First-principles data

Task: estimate the r2SCAN meta-GGA result for MgAu(SeO3)2 (space group C2/m).
Answer: calculated band gap 0.99 eV

Task: estimate the r²SCAN + SOC result for electrons in Sr5CaAl2O8F2 (space group Fmm2).
Answer: maximum PF/τ at 300 K with a Seebeck coefficient of at least 100 μV/K in magnitude 2.7 ×10¹⁰ W/(m K² s), maximum PF/τ at 600 K with a Seebeck coefficient of at least 100 μV/K in magnitude 7.8 ×10¹⁰ W/(m K² s) and maximum PF/τ at 900 K with a Seebeck coefficient of at least 100 μV/K in magnitude 20 ×10¹⁰ W/(m K² s)

Task: estimate the r2SCAN meta-GGA result for ScHfCu2Al4 (space group Amm2).
Answer: compression modulus 117 GPa

Q: What does r2SCAN meta-GGA give for langasite-type Ba3Zn3(TeO6)(PO4)2?
A: The root-mean-square displacement of barium along the c axis at 298 K is 0.096 Å, the root mean square atomic displacement (Ba, ⊥ c, 298 K) is 0.092 Å, the root-mean-square displacement of zinc along the c axis at 298 K is 0.081 Å, the root mean square atomic displacement (Zn, ⊥ c, 298 K) is 0.097 Å, the root-mean-square displacement of phosphorus along the c axis at 298 K is 0.077 Å and the root mean square atomic displacement (P, ⊥ c, 298 K) is 0.078 Å.

Task: estimate the r²SCAN+rVV10 result for C14H18Br2HgN2 (space group P-1).
Answer: average volume of nitrogen atoms by Bader partitioning 13.8 Å^3, average volume of hydrogen atoms by Bader partitioning 6.8 Å^3, average volume of mercury atoms by Bader partitioning 25.4 Å^3, average volume of carbon atoms by Bader partitioning 10.1 Å^3 and average volume of bromine atoms by Bader partitioning 39.4 Å^3

Task: estimate the PET-MAD-S 1.6+D3(BJ) (machine-learned potential) result for Cs2SnCl5I (space group I4mm).
Answer: lowest zone-centre optic mode frequency (negative when imaginary) 35.52 1/cm

Q: What does r2SCAN meta-GGA give for Ba2Au17 (space group R-3m)?
A: The average volume of barium atoms by Bader partitioning is 24.1 Å^3 and the average volume of gold atoms by Bader partitioning is 20.0 Å^3.

Q: What does r2SCAN meta-GGA give for AuInO2 (space group R-3m)?
A: The E_form is -1.17 eV per atom.

Q: What does DFT (PBEsol) give for HfNb5Pd2 (space group Immm) (-1% biaxial strain in the (100) plane)?
A: The V/N is 17.0 Å³ per atom.

Q: What does r2SCAN meta-GGA give for La2PdPtZn4 (space group Amm2)?
A: The shear modulus is 21.1 GPa, the Young's modulus is 58.0 GPa, the Poisson's ratio (μ) is 0.38, the density is 8.76 g/cm^3, the inverse volume compressibility is 72.2 GPa and the universal elastic anisotropy (AU) is 4.8.

Task: estimate the r2SCAN meta-GGA result for CsCo4Te4 (space group C2/m).
Answer: net magnetic moment μ 0.00 μ_B/atom

Task: estimate the rev-vdW-DF2 result for Cr2S2ClI (space group Pmm2).
Answer: lattice constant a 3.554 Å, lattice parameter b 4.701 Å, cell length c 8.084 Å, density 4.063 g/cm^3 and average nearest-neighbor distance 2.436 Å